DFT results

Ag2SnTiS4 (Pmn21, no. 31) was studied in PET-OMat-S (machine-learned potential), where its volume of the unit cell (Z = 2) equals 396.6 Å³.
Within r2SCAN+D3, β-Ga2Se3 (Cc) is found to have a unit cell volume (20 atoms) of 492.4 Å³.
Within PBE, ZrGeSi4N8 (F-43m, no. 216) is found to have a unit cell volume of 541.5 Å³ and a number of atoms in the cell of 56.
PbCd2SSe2 (P-3m1, no. 164) was studied in r2SCAN, where its cell volume (Z = 1) equals 144.6 Å³ and its volume per atom equals 24.09 Å³.